First-principles data

Co2FeNi6 (C2/m)
functional: MACE-MPA-0 (machine-learned potential)
unit cell volume (18 atoms): 199.1 Å³

CoPdSi4 (R-3m)
functional: MACE-MPA-0 (machine-learned potential)
unit cell volume (hexagonal axes, 18 atoms): 260.9 Å³
volume per atom: 14.50 Å³

Ag2MnGeS4 (I-42m, no. 121)
functional: PET-OMat-S (machine-learned potential)
remark: not the ground state
unit-cell volume (Z = 2): 315.4 Å³

SrAg2ScF8 (P-1)
functional: DFT-r2SCAN
unit cell volume (Z = 1): 170.0 Å³

CsRb2Ni2F7 (I4/mmm, no. 139)
functional: PBE+U
cell volume (Z = 2): 392.6 Å³
volume per atom: 16.36 Å³

Ti4Pt5Pd (P4/mmm)
functional: DFT-HSE06
unit cell volume: 151.3 Å³
number of atoms in the cell: 10

Cu2NBr (C2, no. 5)
functional: DFT-PBE
volume of the unit cell (8 atoms): 137.3 Å³

Sc8CuC4 (I4/m, no. 87)
functional: DFT-r2SCAN
unit cell volume (Z = 2): 437.3 Å³

Cs3Au3Bi2 (Cmcm)
functional: DFT-r2SCAN
volume of the conventional unit cell (32 atoms): 1360 Å³
volume per atom: 42.50 Å³

Re3Se4Cl (P-1, no. 2)
functional: r2SCAN+rVV10
cell volume V (Z = 2): 356.0 Å³

TiCo5 (Cmmm)
functional: DFT-r2SCAN
volume of the unit cell: 136.8 Å³
number of atoms in the cell: 12

CrHfTiO7 (P-3)
functional: r2SCAN+rVV10
conventional cell volume (Z = 2): 254.6 Å³

ZrBr4 (I-42m, no. 121)
functional: r2SCAN+rVV10
volume of the unit cell (Z = 2): 364.4 Å³

vacancy-ordered double perovskite Cs2TeBr6 (Fm-3m, no. 225)
functional: DFT-r2SCAN
unit cell volume (36 atoms): 1354 Å³
volume per atom: 37.61 Å³

NbMoAl6 (Cmmm, no. 65)
functional: MACE-MPA-0 (machine-learned potential)
conventional cell volume: 241.5 Å³
number of atoms in the cell: 16

Ge2TeS6 (C2/c, no. 15)
functional: r2SCAN+rVV10
cell volume: 833.4 Å³
number of formula units Z: 4

Pd3In (Pm-3m, no. 221)
functional: sX-LDA
cell volume (4 atoms): 61.68 Å³

Au7Al3 (C2/m, no. 12)
functional: DFT-PBEsol
cell volume V (20 atoms): 330.6 Å³
volume per atom: 16.53 Å³

Heusler TiPd2Al (Fm-3m, no. 225)
functional: EAM (force field)
unit-cell volume (Z = 4): 265.5 Å³
volume per atom: 16.59 Å³

KMg2NiH8 (P-3m1)
functional: DFT-r2SCAN
volume of the conventional unit cell: 132.0 Å³
number of formula units Z: 1

MoCrAsP3 (Cm, no. 8)
functional: DFT-r2SCAN
conventional cell volume: 171.5 Å³
number of formula units Z: 2
volume per atom: 14.29 Å³

Zr2Co3Si (R-3m, no. 166)
functional: DFT-r2SCAN
unit-cell volume (hexagonal axes): 245.2 Å³
number of formula units Z: 3

CaZrPbO5 (P-1, no. 2)
functional: DFT-PBEsol
volume of the unit cell: 224.8 Å³
number of formula units Z: 2

CuAu8Ge2 (C2/m)
functional: DFT-r2SCAN
conventional cell volume (Z = 2): 385.4 Å³